1. CoPd2Te2 in Ibam: r²SCAN magnetic moment 0.00 μB/formula unit
2. manganese rhodium oxide (MnRhO$_4$) in I4$_1$md, #109: r²SCAN magnetic moment 0.00 μB/formula unit
3. A15 Mo3Os in Pm-3n: r²SCAN magnetic moment 0.00 μB/formula unit
4. LuBO3 in P21/m: r2SCANh magnetic moment 0.00 μB/formula unit
5. Na$_2$PbMnP$_2$O$_8$ in P$\bar{3}$m1, #164: r²SCAN (remark: another spin order may be lower) magnetic moment 5.00 μB/formula unit
6. TeO$_2$ in Pnma, #62: r²SCAN magnetic moment 0.00 μB/formula unit
7. lithium bismuth sulfide (Li$_7$BiS$_2$) in C2/m, #12: r2SCAN+rVV10 magnetic moment 0.00 μB/formula unit
8. W$_2$SeS$_3$ in P6$_3$/mmc, #194: r2SCAN+rVV10 magnetic moment 0.00 μB/formula unit
9. iron beryllium boride (FeBeB) in P$\bar{6}$2m, #189: r²SCAN magnetic moment 0.00 μB/formula unit
10. manganese iron arsenide (MnFeAs) in P$\bar{6}$2m, #189: WC (remark: other calculations of this phase find no net moment) magnetic moment 4.19 μB/formula unit
11. BaEu2Au2Sb2 in Immm: GGA-PBE magnetic moment 13.84 μB/formula unit
12. yttrium indium selenide (YInSe$_2$) in R$\bar{3}$m, #166: HSE magnetic moment 0.00 μB/formula unit
13. indium chromium molybdenum oxide (InCrMo$_2$O$_6$) in R3, #146: r2SCAN+U magnetic moment 3.0 μB/formula unit
14. Na$_2$Se$_2$O$_7$ in Fdd2, #43: HSE magnetic moment 0.00 μB/formula unit
15. CsRbSnS3 in C2/m: r2SCAN+rVV10 magnetic moment 0.00 μB/formula unit
16. CsCoMnS3 in C2221: r2SCAN+rVV10 magnetic moment 0.00 μB/formula unit
17. Li3Mg2OsO6 in Fddd: HSE magnetic moment 0.00 μB/formula unit
18. CdZn2S3 in Cc: r²SCAN magnetic moment 0.00 μB/formula unit
19. K$_2$ZnSiO$_4$ in Pca2$_1$, #29: r²SCAN magnetic moment 0.00 μB/formula unit
20. NdZr$_3$Ta$_2$ intermetallic in P2$_1$/m, #11: r²SCAN (remark: 4f moments left out) magnetic moment 0.00 μB/formula unit
21. Hf2SnVSe8 in P3m1: rVV10 (remark: another spin order may be lower) magnetic moment 1.09 μB/formula unit
22. TaMn2S6 in C2/m: GGA-PBEsol (remark: other calculations of this phase find no net moment) magnetic moment 5.22 μB/formula unit
23. Co2PdFe9 in P4/mmm: r²SCAN (remark: another spin order may be lower) magnetic moment 28.93 μB/formula unit
24. zinc beryllium sulfide (ZnBe$_4$S$_5$) in I$\bar{4}$, #82: HSE magnetic moment 0.00 μB/formula unit